First-principles data

Task: estimate the r2SCAN+rVV10 result for cubic LaS (100) grown on cubic NdSe (100).
Answer: ideal work of separation (W$_{sep}$) 1.65 J/m^2, minimum distance across the interface d$_{min}$ 2.86 Å and junction contact potential -0.57 eV

Q: What does r2SCAN+rVV10 give for Pt$_2$Si (100) covered by Ca (001) (remark: this method failed its lab check)?
A: The separation work is 2.84 J/m^2, the interfacial work of adhesion (bounded above by 2γ of the metal) is 1.10 J/m^2 and the Young's contact angle is 0 °.

Q: What does r2SCAN+rVV10 give for rutile IrO$_2$ (110) grown on cubic ZrRh$_3$ (100), coincidence cell 2?
A: The ideal work of separation (W$_{sep}$) is 3.77 J/m^2, the minimum distance across the interface d$_{min}$ is 2.09 Å and the junction contact potential is 1.46 eV.

Task: estimate the r2SCAN+rVV10 result for CaO (110) covered by Co (0001) (remark: this method failed a lab check: a work of adhesion's change between two substrates).
Answer: separation work 1.65 J/m^2, interfacial work of adhesion (bounded above by 2γ of the metal) 1.65 J/m^2 and Young's contact angle 111 °

Q: What does r2SCAN+rVV10 give for cubic CdSe (100) grown on tetragonal Sr$_3$Ti$_2$O$_7$ (001)?
A: The ideal work of separation (W$_{sep}$) is 0.676 J/m^2, the minimum distance across the interface d$_{min}$ is 2.18 Å and the interfacial dipole energy is 2.04 eV.

Task: estimate the r2SCAN+rVV10 result for CsCl-type SmRh (100) grown on tetragonal Ti$_5$Si$_4$ (001).
Answer: ideal work of separation (W$_{sep}$) 4.88 J/m^2, minimum distance across the interface d$_{min}$ 2.29 Å and junction contact potential 0.05 eV

Task: estimate the r2SCAN+rVV10 result for F-43m CuCl(110) on C2/c Y2SiO5(20-1).
Answer: ideal work of separation (W$_{sep}$) 0.75 J/m^2, minimum distance across the interface d$_{min}$ 1.84 Å and interfacial dipole energy 0.86 eV

Q: What does r2SCAN+rVV10 give for I-4 Ti3Ge(101) on Pm-3m LaPd3(111)?
A: The ideal work of separation (W$_{sep}$) is 2.90 J/m^2, the minimum distance across the interface d$_{min}$ is 2.43 Å and the junction contact potential is 0.05 eV.